First-principles data

## α-quartz SiO2 (space group P3221), N on O's site next to Sn on Si's site
HSE06 hybrid DFT results
complex binding energy for neutral pair from neutral constituents (positive if bound): 0.31 eV

## Al5Co6Fe (space group Cmmm), v_Al^0, Al-rich chemical potentials, position 4i, (x, y, z) = (0, 0.33, 0)
r2SCAN meta-GGA results
remark: ends as Co on Al's site beside a vacancy of Co
formation energy E_f: 2.7 eV